DFT results

PET-MAD-S 1.6 (machine-learned potential) run on Sb1 Te3 Tl3 in R3m finished: cell volume (hexagonal axes) = 782.0 Å³, number of atoms in the cell = 21, volume per atom = 37.24 Å³
WC run on Al1 In1 Se3 in R-3 finished: unit-cell volume (hexagonal axes) = 694.0 Å³, number of atoms in the cell = 30, volume per atom = 23.13 Å³
PET-MAD-S 1.6+D3(BJ) (machine-learned potential) run on Ag1 Na1 Rb2 Se4 Ti1 in C222 finished: unit cell volume (Z = 2) = 544.4 Å³
r2SCAN run on indium oxide in Pnma finished: unit cell volume = 248.4 Å³, number of formula units Z = 4
HSE12s run on Nb2Rh2In in I4/mmm (remark: doubtful: it relaxed to a cell whose proportions differ from the given one's by over 8%) finished: cell volume V = 167.4 Å³, number of atoms in the cell = 10
r2SCAN run on Dy2O3 in P6322 finished: cell volume V (Z = 2) = 151.9 Å³, volume per atom = 15.19 Å³
r2SCAN run on FeNi15Sb4 in P4/mmm finished: unit cell volume (20 atoms) = 244.8 Å³, volume per atom = 12.24 Å³
PBEsol run on Ge4 Si1 Sn1 in I-4m2 finished: cell volume V = 290.1 Å³, number of formula units Z = 2
rev-vdW-DF2 run on molybdenum trisulfide in R-3 finished: volume of the conventional unit cell (hexagonal axes, 24 atoms) = 487.4 Å³
r2SCAN+rVV10 run on Rb2CrO4 in Pnma finished: volume of the unit cell = 501.5 Å³, number of formula units Z = 4
MACE-MPA-0 (machine-learned potential) run on Al2 Co2 Ti1 in I4/mmm (remark: doubtful: it relaxed to a cell whose proportions differ from the given one's by over 8%) finished: volume of the unit cell (10 atoms) = 134.8 Å³
LDA run on KTaO3 in R-3 finished: unit cell volume (hexagonal axes) = 431.5 Å³, number of atoms in the cell = 30
MACE-MPA-0 (machine-learned potential) run on NiLiF3 in Pm-3m finished: volume of the conventional unit cell (Z = 1) = 62.66 Å³
HSE06 run on F5 K2 Mo1 O1 in I4mm finished: unit-cell volume (18 atoms) = 315.5 Å³, volume per atom = 17.53 Å³
r2SCAN run on Ag1 Cu1 In1 in I4mm finished: volume of the unit cell = 100.9 Å³, number of atoms in the cell = 6
r2SCAN run on As1 In4 Sb3 in R3m finished: volume of the unit cell (hexagonal axes) = 804.5 Å³, number of formula units Z = 3
PBEsol run on Ta4 W1 in R-3m finished: cell volume (hexagonal axes, Z = 3) = 257.8 Å³
HSE06+D3 run on Cd4 S1 Se3 in Pmn21 finished: cell volume V = 430.2 Å³, number of atoms in the cell = 16
r2SCAN run on Al3 Ga1 In2 Sb6 in C222 finished: unit cell volume (Z = 2) = 747.2 Å³
LDA run on Al1 B1 C1 Se1 in P3m1 finished: unit cell volume = 47.78 Å³, number of formula units Z = 1
MACE-MPA-0 (machine-learned potential) run on N8 Si5 Sn1 in Pm finished: cell volume = 160.9 Å³, number of formula units Z = 1, volume per atom = 11.50 Å³
EAM (force field) run on FeCo4Pd3 in Pm finished: cell volume V (Z = 1) = 102.3 Å³
PET-OMat-S (machine-learned potential) run on Mn1 Zn3 in R-3m (remark: not the ground state) finished: conventional cell volume (hexagonal axes) = 172.3 Å³, number of formula units Z = 3
PBEsol run on Al4 P3 Sb1 in R3m finished: volume of the conventional unit cell (hexagonal axes) = 538.5 Å³, number of formula units Z = 3, volume per atom = 22.44 Å³